Computed values

Within optPBE-vdW, Al₂Co₃Fe₃V₄ (I4/mmm) is found to have an energy of formation of -0.30 eV per atom.
Within r²SCAN, Ta₁₃Hf₂Ba₂O₃₂ (R3̄) (treated as non-magnetic) is found to have an energy of formation of -3.10 eV per atom.